## trigonal KNaIrF₆ [P312]
r2SCAN results
electron density of states mass: 8.1 m_e
effective density of conduction states at 300 K: 5.8e+20 per cm³
distance to the next conduction band of its spin: 2.93 eV
distance to the conduction bottom of the other spin: 2.75 eV
hole mass: 38 m_e
hole density of states mass: 17 m_e

## C5H3Cl2HgI2N [C2/c]
r2SCAN+rVV10 results
electron density of states mass: 2.8 m_e
effective density of conduction states at 300 K: 1.2e+20 per cm³
distance to the next conduction band: 0.00 eV
hole mass: 1.2 m_e
hole density of states mass: 3.7 m_e
effective density of valence states at 300 K: 1.7e+20 per cm³

## Cu2CoGaO4 [P-3m1]
r2SCAN+U results
electron density of states mass: 5.2 m_e
effective density of conduction states at 300 K: 3e+20 per cm³
distance to the next conduction band: 0.80 eV
hole mass: 3.2 m_e
hole density of states mass: 21 m_e
effective density of valence states at 300 K: 2.5e+21 per cm³

## NaLi3Ti2O6 [C2/m]
r2SCAN results
electron density of states mass: 4.7 m_e
effective density of conduction states at 300 K: 2.5e+20 per cm³
distance to the next conduction band: 0.04 eV
hole mass: 1.8 m_e
hole density of states mass: 3.0 m_e
effective density of valence states at 300 K: 1.3e+20 per cm³

## C12H38B4N2O6 [P-1]
r2SCAN+rVV10 results
electron density of states mass: 2.0 m_e
effective density of conduction states at 300 K: 7e+19 per cm³
distance to the next conduction band: 0.25 eV
hole mass: 16 m_e
hole density of states mass: 12 m_e
effective density of valence states at 300 K: 1e+21 per cm³

## orthorhombic KCuThSe₃ [Cmcm]
r2SCAN+rVV10 results
electron density of states mass: 1.0 m_e
effective density of conduction states at 300 K: 2.5e+19 per cm³
distance to the next conduction band: 0.13 eV
hole mass: 1.2 m_e
hole density of states mass: 2.1 m_e
effective density of valence states at 300 K: 7.5e+19 per cm³

## trigonal Fr₃Cm(PO₄)₂ [P3̄m1]
r2SCAN results
electron density of states mass: 25 m_e
effective density of conduction states at 300 K: 3.1e+21 per cm³
distance to the next conduction band of its spin: 0.18 eV
hole mass: 11 m_e
hole density of states mass: 11 m_e
effective density of valence states at 300 K: 8.9e+20 per cm³

## C6H6BNO4 [P21/c]
r2SCAN+rVV10 results
electron density of states mass: 7.8 m_e
effective density of conduction states at 300 K: 5.4e+20 per cm³
distance to the next conduction band: 0.00 eV
hole mass: 3.8 m_e
hole density of states mass: 5.4 m_e
effective density of valence states at 300 K: 3.2e+20 per cm³

## trigonal Cs₂AgCrCl₆ [P3̄m1]
r2SCAN+U+rVV10 results
electron density of states mass: 7.9 m_e
effective density of conduction states at 300 K: 5.6e+20 per cm³
distance to the next conduction band of its spin: 0.04 eV
hole mass: 14 m_e
hole density of states mass: 17 m_e
effective density of valence states at 300 K: 1.8e+21 per cm³

## monoclinic In₂UBr₆ [P2₁/c]
r2SCAN+U results
electron density of states mass: 19 m_e
effective density of conduction states at 300 K: 2e+21 per cm³
distance to the next conduction band of its spin: 0.00 eV
distance to the conduction bottom of the other spin: 0.95 eV
hole mass: 4.0 m_e
hole density of states mass: 6.5 m_e

## orthorhombic CuSnIrS₄ [Imma]
r2SCAN results
electron density of states mass: 0.48 m_e
effective density of conduction states at 300 K: 8.3e+18 per cm³
distance to the next conduction band: 0.28 eV
hole mass: 0.84 m_e
hole density of states mass: 1.9 m_e
effective density of valence states at 300 K: 6.6e+19 per cm³

## CsAgPuSe3 [Cmcm]
r2SCAN+rVV10 results
electron density of states mass: 7.3 m_e
effective density of conduction states at 300 K: 5e+20 per cm³
distance to the next conduction band of its spin: 0.00 eV
hole mass: 1.9 m_e
hole density of states mass: 3.0 m_e
effective density of valence states at 300 K: 1.3e+20 per cm³

## FrAm(PO4)2 [C2/m]
r2SCAN results
electron density of states mass: 4.5 m_e
effective density of conduction states at 300 K: 2.4e+20 per cm³
distance to the next conduction band of its spin: 0.26 eV
distance to the conduction bottom of the other spin: 2.06 eV
hole mass: 2.7 m_e
hole density of states mass: 2.5 m_e

## columbite-type nickel(II) metavanadate
r2SCAN+U results
electron density of states mass: 3.2 m_e
effective density of conduction states at 300 K: 1.4e+20 per cm³
distance to the next conduction band of its spin: 0.00 eV
distance to the conduction bottom of the other spin: 0.08 eV
hole mass: 3.1 m_e
hole density of states mass: 4.9 m_e

## orthorhombic Rb(HF)(H₂PO₄) [Pna2₁]
r2SCAN results
electron density of states mass: 0.53 m_e
effective density of conduction states at 300 K: 9.6e+18 per cm³
distance to the next conduction band: 0.87 eV
hole mass: 17 m_e
hole density of states mass: 18 m_e
effective density of valence states at 300 K: 1.8e+21 per cm³

## monoclinic MgMoO₄ (magnesium molybdate) [P2/c]
r2SCAN results
electron density of states mass: 4.3 m_e
effective density of conduction states at 300 K: 2.2e+20 per cm³
distance to the next conduction band: 0.61 eV
hole mass: 2.8 m_e
hole density of states mass: 4.8 m_e
effective density of valence states at 300 K: 2.7e+20 per cm³

## fresnoite-type barium titanium germanate [P4bm]
r2SCAN results
electron density of states mass: 5.4 m_e
effective density of conduction states at 300 K: 3.2e+20 per cm³
distance to the next conduction band: 0.00 eV
hole mass: 4.6 m_e
hole density of states mass: 15 m_e
effective density of valence states at 300 K: 1.4e+21 per cm³

## triclinic NaAuH₃ [P1̄]
r2SCAN+rVV10 results
electron density of states mass: 0.91 m_e
effective density of conduction states at 300 K: 2.2e+19 per cm³
distance to the next conduction band: 0.41 eV
hole mass: 0.62 m_e
hole density of states mass: 2.6 m_e
effective density of valence states at 300 K: 1e+20 per cm³

## tetragonal BeTe (beryllium telluride) [P4₂/mnm]
r2SCAN results
electron density of states mass: 0.69 m_e
effective density of conduction states at 300 K: 1.4e+19 per cm³
distance to the next conduction band: 1.62 eV
hole mass: 0.58 m_e
hole density of states mass: 1.3 m_e
effective density of valence states at 300 K: 3.9e+19 per cm³

## triclinic C₉H₆S₂ [P1̄]
r2SCAN+rVV10 results
electron density of states mass: 6.4 m_e
effective density of conduction states at 300 K: 4e+20 per cm³
distance to the next conduction band: 0.22 eV
hole mass: 3.4 m_e
hole density of states mass: 4.4 m_e
effective density of valence states at 300 K: 2.3e+20 per cm³

## trigonal CsHgRuCl₆ [P312]
r2SCAN+rVV10 results
electron density of states mass: 6.1 m_e
effective density of conduction states at 300 K: 3.8e+20 per cm³
distance to the next conduction band of its spin: 1.54 eV
hole mass: 12 m_e
hole density of states mass: 11 m_e
effective density of valence states at 300 K: 8.6e+20 per cm³

## orthorhombic KSr₂NpCl₈ [Pmmm]
r2SCAN+rVV10 results
electron density of states mass: 8.3 m_e
effective density of conduction states at 300 K: 6.1e+20 per cm³
distance to the next conduction band of its spin: 0.01 eV
distance to the conduction bottom of the other spin: 0.80 eV
hole mass: 11 m_e
hole density of states mass: 7.7 m_e

## orthorhombic GaCl₂F [Pnna]
r2SCAN+rVV10 results
electron density of states mass: 0.57 m_e
effective density of conduction states at 300 K: 1.1e+19 per cm³
distance to the next conduction band: 0.31 eV
hole mass: 2.9 m_e
hole density of states mass: 12 m_e
effective density of valence states at 300 K: 9.9e+20 per cm³

## triclinic C₂₈H₃₂O₄S₂ [P1̄]
r2SCAN+rVV10 results
electron density of states mass: 5.0 m_e
effective density of conduction states at 300 K: 2.8e+20 per cm³
distance to the next conduction band: 0.76 eV
hole mass: 1.4 m_e
hole density of states mass: 2.9 m_e
effective density of valence states at 300 K: 1.2e+20 per cm³

## cubic K₄Sr(CN₂)₃ [Im3̄m]
r2SCAN results
electron density of states mass: 0.57 m_e
effective density of conduction states at 300 K: 1.1e+19 per cm³
distance to the next conduction band: 1.43 eV
hole mass: 1.9 m_e
hole density of states mass: 3.6 m_e
effective density of valence states at 300 K: 1.7e+20 per cm³

## trigonal BiCl₃ (bismuth(III) chloride) [P3̄1m]
r2SCAN+rVV10 results
electron density of states mass: 0.89 m_e
effective density of conduction states at 300 K: 2.1e+19 per cm³
distance to the next conduction band: 0.90 eV
hole mass: 1.6 m_e
hole density of states mass: 1.5 m_e
effective density of valence states at 300 K: 4.8e+19 per cm³

## monoclinic Li₃Mg₂NpS₆ [C2/m]
r2SCAN results
electron density of states mass: 7.2 m_e
effective density of conduction states at 300 K: 4.9e+20 per cm³
distance to the next conduction band of its spin: 0.00 eV
hole mass: 6.7 m_e
hole density of states mass: 6.2 m_e
effective density of valence states at 300 K: 3.9e+20 per cm³

## triclinic TlNiF₆ [P1̄]
r2SCAN+U results
electron density of states mass: 5.7 m_e
effective density of conduction states at 300 K: 3.4e+20 per cm³
distance to the next conduction band of its spin: 2.62 eV
distance to the conduction bottom of the other spin: 1.23 eV
hole mass: 2.0 m_e
hole density of states mass: 1.5 m_e

## Fe9Al15O32 [C2]
r2SCAN+U results
electron density of states mass: 15 m_e
effective density of conduction states at 300 K: 1.5e+21 per cm³
distance to the next conduction band of its spin: 0.00 eV
hole mass: 49 m_e
hole density of states mass: 18 m_e
effective density of valence states at 300 K: 2e+21 per cm³

## triclinic RbPH₂Cl₈ [P1̄]
r2SCAN+rVV10 results
electron density of states mass: 3.0 m_e
effective density of conduction states at 300 K: 1.3e+20 per cm³
distance to the next conduction band: 3.32 eV
hole mass: 6.4 m_e
hole density of states mass: 8.3 m_e
effective density of valence states at 300 K: 6e+20 per cm³

## Rb3Ca(PO4)2 [C2/m]
r2SCAN results
electron density of states mass: 1.4 m_e
effective density of conduction states at 300 K: 4e+19 per cm³
hole mass: 4.3 m_e
hole density of states mass: 7.4 m_e
effective density of valence states at 300 K: 5.1e+20 per cm³
distance to the next valence band of its spin: 0.02 eV

## trigonal CsCaUCl₆ [P3̄1c]
r2SCAN+U results
electron density of states mass: 9.6 m_e
effective density of conduction states at 300 K: 7.5e+20 per cm³
distance to the next conduction band of its spin: 0.00 eV
distance to the conduction bottom of the other spin: 0.50 eV
hole density of states mass: 34 m_e
effective density of valence states at 300 K: 4.9e+21 per cm³